Crystal; Symmetry; Theory; Volume of the unit cell (Z = 1) [Å³]
Ti₆Y₂N; P3̄m1; DFT (r2SCAN); 170.3